Calculations on HfSiC$_{2}$ [No. 160] with SevenNet-0 (machine-learned potential) yield a cell volume V (hexagonal axes, 48 atoms) of 624.9 Å³ and a volume per atom of 13.02 Å³.
With HSE, we obtain for PdScAs$_{2}$ [No. 129] a cell volume V (Z = 2) of 140.5 Å³.
With r²SCAN, we obtain for AgC$_{3}$O$_{5}$N$_{5}$ [No. 14] a cell volume V (56 atoms) of 715.1 Å³ and a volume per atom of 12.77 Å³.
Calculations on Hg$_{4}$CdTe$_{5}$ [No. 160] with r²SCAN yield a cell volume V (hexagonal axes, 30 atoms) of 1064 Å³.
With vdW-DF2, we obtain for alpha-dibismuth trimolybdenum dodecaoxide (remark: it relaxed far from the starting structure) a cell volume V of 1074 Å³ and a number of atoms in the cell of 68.
Calculations on Mo$_{2}$NbC [No. 139] with r²SCAN yield a cell volume V (8 atoms) of 111.1 Å³.
With vdW-DF3-opt1, we obtain for Zn$_{3}$Hg$_{2}$S$_{3}$Te$_{2}$ [No. 160] a cell volume V (hexagonal axes, 30 atoms) of 756.7 Å³ and a volume per atom of 25.22 Å³.
With r²SCAN, we obtain for SrSbO$_{2}$I [No. 63] a cell volume V (Z = 4) of 447.4 Å³ and a volume per atom of 22.37 Å³.
With r2SCANh, we obtain for ZnMg$_{2}$N$_{2}$ [No. 164] a cell volume V (5 atoms) of 55.75 Å³.
With r²SCAN, we obtain for Al$_{3}$NiTi$_{2}$ [No. 166] a cell volume V (hexagonal axes) of 264.7 Å³ and a number of atoms in the cell of 18.
Calculations on Ti$_{2}$Sr$_{2}$O$_{5}$ [No. 123] with r²SCAN yield a cell volume V (Z = 1) of 117.2 Å³.
Calculations on SnInAg$_{6}$ [No. 123] with GGA-PBE yield a cell volume V (8 atoms) of 153.7 Å³.
With rSCAN, we obtain for InAl3P3Sb [Pmm2] a cell volume V of 189.8 Å³, a number of formula units Z of 1 and a volume per atom of 23.73 Å³.
With GGA-PBEsol, we obtain for orthorhombic tridymite (silica) [No. 20] a cell volume V (24 atoms) of 366.5 Å³ and a volume per atom of 15.27 Å³.
Calculations on delta′-NbN [P63/mmc] with PET-MAD-S 1.6 (machine-learned potential) yield a cell volume V of 42.87 Å³ and a number of atoms in the cell of 4.
Calculations on Cr3Pt4 [I4/mmm] with PET-OMat-S (machine-learned potential) yield a cell volume V (14 atoms) of 195.7 Å³ and a volume per atom of 13.98 Å³.